compound  space group  theory  remark  result
MnPt4Co5  P4/m  LDA  another spin order may be lower  magnetic moment 11.37 μB per formula unit
Li12SnSb3  Pm-3m, cubic  r²SCAN  -  net moment per formula unit 0.00 μB